First-principles data

AgMgRhCl6 (P-31c) | r²SCAN shifted to the HSE06 gap | direct absorption onset at α = 1 μm⁻¹ 3.13 eV | calculated absorption threshold measured from the band-gap energy 0.12 eV | direct absorption onset at α = 10 μm⁻¹ 3.18 eV | 589 nm absorption coefficient due to k-conserving transitions 0.00 per μm | ideal solar cell efficiency for a 0.5 μm thick absorber with direct absorption only 3.2 %
ZnHgMgF₆ (P3̄1c, trigonal) | r²SCAN shifted to the HSE06 gap | direct absorption onset at α = 1 μm⁻¹ 5.31 eV | calculated absorption threshold measured from the band-gap energy 0.84 eV | direct absorption onset at α = 10 μm⁻¹ 6.02 eV | 589 nm absorption coefficient due to k-conserving transitions 0.00 per μm | ideal solar cell efficiency for a 0.5 μm thick absorber with direct absorption only 0.0 %
C₁₂H₁₂N₄O₃ (P1̄, triclinic) | r²SCAN+rVV10 shifted to the HSE06 gap | direct absorption onset at α = 1 μm⁻¹ 3.00 eV | calculated absorption threshold measured from the band-gap energy 0.15 eV | direct absorption onset at α = 10 μm⁻¹ 3.28 eV | 589 nm absorption coefficient due to k-conserving transitions 0.00 per μm | ideal solar cell efficiency for a 0.5 μm thick absorber with direct absorption only 4.4 %
ZnCoO₅P (P1̄, triclinic) | r²SCAN+U shifted to the HSE06 gap | direct absorption onset at α = 1 μm⁻¹ 3.08 eV | calculated absorption threshold measured from the band-gap energy 0.02 eV | direct absorption onset at α = 10 μm⁻¹ 3.16 eV | 589 nm absorption coefficient due to k-conserving transitions 0.00 per μm | ideal solar cell efficiency for a 0.5 μm thick absorber with direct absorption only 3.6 %
LiUO₂(PO₄)·4H₂O (P4/n, tetragonal) | r²SCAN shifted to the HSE06 gap with spin–orbit coupling | direct absorption onset at α = 1 μm⁻¹ 4.56 eV | calculated absorption threshold measured from the band-gap energy 0.00 eV | direct absorption onset at α = 10 μm⁻¹ 5.35 eV | 589 nm absorption coefficient due to k-conserving transitions 0.00 per μm | ideal solar cell efficiency for a 0.5 μm thick absorber with direct absorption only 0.0 %
CuBi₂F₁₂ (P1̄, triclinic) | r²SCAN+rVV10 shifted to the HSE06 gap | direct absorption onset at α = 1 μm⁻¹ 2.87 eV | calculated absorption threshold measured from the band-gap energy 0.04 eV | direct absorption onset at α = 10 μm⁻¹ 2.91 eV | 589 nm absorption coefficient due to k-conserving transitions 0.00 per μm | ideal solar cell efficiency for a 0.5 μm thick absorber with direct absorption only 6.1 %
PNH2F2 (P21/c) | r²SCAN+rVV10 shifted to the HSE06 gap | direct absorption onset at α = 1 μm⁻¹ 5.84 eV | calculated absorption threshold measured from the band-gap energy 0.06 eV | direct absorption onset at α = 10 μm⁻¹ 5.92 eV | 589 nm absorption coefficient due to k-conserving transitions 0.00 per μm | ideal solar cell efficiency for a 0.5 μm thick absorber with direct absorption only 0.0 %
Cs3VOF5 (I4mm) | r²SCAN+U shifted to the HSE06 gap | direct absorption onset at α = 1 μm⁻¹ 6.52 eV | calculated absorption threshold measured from the band-gap energy 2.39 eV | direct absorption onset at α = 10 μm⁻¹ 6.58 eV | 589 nm absorption coefficient due to k-conserving transitions 0.00 per μm | ideal solar cell efficiency for a 0.5 μm thick absorber with direct absorption only 0.0 %